Computed values

Crystal & Space group & System & Functional & Remark & Result \\
\hline
Sr$_{2}$ZnS$_{3}$ & Pnma & substitutional Pm on the Sr site (PmSr), Wyckoff position 4c at (0.08, 0.25, 0.21), growth conditions giving the defect its lowest formation energy & r2SCAN with HSE06 band edges & further charges may be stable & formation energy (E$_{F}$ = E$_{g}$/2) -0.42 eV \\
Ti$_{2}$Ir$_{5}$Ge & Pbam & - & r²SCAN & - & formation energy per atom -0.8 eV per atom \\
K$_{3}$LiU$_{2}$S$_{6}$ & C2/m & - & r2SCAN+rVV10 & - & transport spin polarization P$_{t}$ 100 % \\
Ca$_{2}$AgZn & P2$_{1}$/m & - & r²SCAN & - & shear elastic modulus 14.5 GPa; Young modulus 38.5 GPa; Poisson ratio (ν) 0.32; crystal density 3.96 g/cm3; hydrostatic bulk modulus 35.7 GPa; universal anisotropy 0.87 \\
KNaBa$_{2}$Br$_{6}$ & R3 & (0001) plane strained biaxially by -0.75% & GW (G0W0 from r2SCAN) & - & calculated E$_{gap}$ 7.2 eV \\
Zn2Al2S5 & P21 & at 300 K & r²SCAN & - & cubic anharmonic force as a percentage of the harmonic force at classical thermal displacements 18; four-phonon share of heat-carrying phonon scattering in per cent 7; percentage contribution of tunneling to thermal conductivity 1 \\
Mg$_{5}$Ag$_{2}$In$_{2}$ & Cmce & - & r²SCAN & - & V$_{zz}$ at the Ag nucleus -6.10 ×10²¹ V/m²; EFG asymmetry parameter η at the Ag site 0.31; V$_{zz}$ at the In nucleus 6.37 ×10²¹ V/m²; EFG asymmetry parameter η at the In site 0.15; In NQCC (absolute value) 119 MHz; highest nuclear quadrupole resonance frequency of indium 19.8 MHz \\
Rb3IO4 & Imm2 & - & r²SCAN & - & CBM effective mass 1.30 mₑ \\
CrGa4 & Im-3m & electrons & HSE06 with spin–orbit coupling & - & (PF/τ)_max (300 K) 4.4 ×10¹⁰ W/(m K² s); (PF/τ)_max (600 K) 12 ×10¹⁰ W/(m K² s); (PF/τ)_max (900 K) 23 ×10¹⁰ W/(m K² s) \\
ordered NiGe$_{0.125}$Si$_{0.875}$ & P-1 & - & r²SCAN & - & upper limit of the phonon spectrum 410 cm⁻¹; arithmetic mean of the phonon frequencies 252 cm⁻¹; first-moment Debye temperature 484 K; largest gap in the vibrational density of states (VDOS) 0 cm⁻¹; vibrational zero-point energy 47.0 meV/atom; specific heat capacity at constant volume c$_{V}$ (T = 298 K) 0.473 J g⁻¹ K⁻¹ \\
In2AlP2As & Cm & - & PET-MAD-S 1.6 (machine-learned potential) & without LO-TO splitting & highest Γ-point phonon frequency 409 cm⁻¹ \\
Tm$_{2}$O$_{2}$S(0001) [P-3m1] on Bi$_{2}$Se$_{3}$(0001) [R-3m] & - & - & r2SCAN+rVV10 & - & interface separation energy 0.296 J m-2; minimum atom–atom distance between film and substrate 3.12 Å; potential step due to the interface dipole 0.0345 eV \\
BaPd$_{3}$In$_{2}$ & P6/mmm & - & r²SCAN & - & hyperbolic bandwidth 0.00 eV; average interband dielectric loss factor ε″ over the 800–2500 nm band 26 \\
DyPtSb & F-43m & substitutional O on the Sb site (OSb) & r2SCAN with HSE06 band edges & - & zero-phonon line energy E$_{ZPL}$ for capture of an electron by the defect with charge 0 0.53 eV; relaxation energy for electron capture in charge state 0 0.11 eV; PL peak position for radiative electron capture by the 0 charge state 0.42 eV; spectral width of the emission at T = 300 K (e⁻ capture, initial q = 0) 0.18 eV \\
ordered LaAl$_{0.25}$Ga$_{0.75}$ & Cm & (001) plane strained biaxially by +2% & CHGNet 0.3.0 (machine-learned potential) & doubtful: it relaxed to a cell whose proportions differ from the given one's by over 8% & ΔE vs. the undeformed cell 2.635 meV/atom; mean in-plane stress σ$_{∥}$ (positive = tensile) 0.754 GPa \\
Na3LaBi2S6 & C2/m & - & r²SCAN & - & energy above the ground-state hull 0.0 meV/atom; cohesive energy (E$_{coh}$) 3.75 eV per atom; crystal density 4.63 g/cm3; formation energy with SOC -1.238 eV per atom \\